Simulation summary

At the DFT (r2SCAN) level, SrFeRhAs₂ (I4̄m2) shows a normalized volume derivative of the magnetic moment, (V/M)(dM/dV) of 0.59 and a bulk modulus (K) of 68.7 GPa.

According to DFT (r2SCAN), Mg₂CoRhSb₂ (Ibam) has a normalized volume derivative of the magnetic moment, (V/M)(dM/dV) of 1.28 and a bulk modulus (K) of 83.7 GPa.